B3LYP predicts that ZrI3 (Pmmn) (remark: it relaxed far from the starting structure) has a unit cell volume (16 atoms) of 1783 Å³ and a volume per atom of 111.4 Å³.

DFT (PBE) gives the Ti-Nb compound Ti3Nb (Pm-3m) a volume of the unit cell of 70.40 Å³ and a number of formula units Z of 1.

PET-MAD-S 1.6 (machine-learned potential) predicts that SnBi2Se4 (tin bismuth selenide) (Cccm) has a unit cell volume of 820.9 Å³ and a number of atoms in the cell of 28.

DFT (r2SCAN) predicts that Sr2PdScO6 (strontium palladium scandium oxide) (P21/c) has a unit-cell volume of 253.2 Å³ and a number of formula units Z of 2.

DFT (PBE) predicts that Rb2AuCuO2 (rubidium gold copper oxide) (C2/m) has a cell volume (12 atoms) of 327.8 Å³.

DFT (r2SCAN) predicts that Hf2SnSiO8 (I-4m2) has a unit cell volume of 284.5 Å³ and a number of formula units Z of 2.

DFT (PBEsol) gives CaTiO3 (calcium titanium oxide) (R-3) a unit cell volume (hexagonal axes) of 359.5 Å³ and a number of atoms in the cell of 30.

rev-vdW-DF2 gives the Mo-W-Al compound Mo2WAl (Fm-3m) a conventional cell volume (16 atoms) of 247.3 Å³.

DFT (r2SCAN) gives the Li-Ba-Ag-Al compound LiBa2Ag4Al5 (Amm2) a volume of the unit cell of 531.4 Å³, a number of formula units Z of 2 and a volume per atom of 22.14 Å³.

PET-OMat-S (machine-learned potential) predicts that the Ni-Ru compound NiRu (P4/mmm) has a unit cell volume of 24.67 Å³, a number of atoms in the cell of 2 and a volume per atom of 12.33 Å³.

SOGGA11 predicts that Ca6SeTe5 (C2/m) has a unit cell volume of 762.8 Å³, a number of atoms in the cell of 24 and a volume per atom of 31.78 Å³.

PW91 predicts that the Hf-Ag-Cd compound Hf2AgCd (P4mm) has a unit-cell volume of 83.51 Å³ and a number of formula units Z of 1.

optPBE-vdW gives RuGe2 (ruthenium germanide) (Pnnm) a unit cell volume (6 atoms) of 105.0 Å³.

B3LYP gives the Y-Ni-Al compound YNiAl2 (Cmcm) a unit-cell volume (16 atoms) of 290.1 Å³.

DFT (PBEsol) predicts that TaCu8 (I4/mmm) has a unit cell volume of 219.4 Å³ and a number of formula units Z of 2.

DFT (PBEsol) predicts that FeCr2O4 (Fd-3m) has a volume of the conventional unit cell (Z = 8) of 565.6 Å³ and a volume per atom of 10.10 Å³.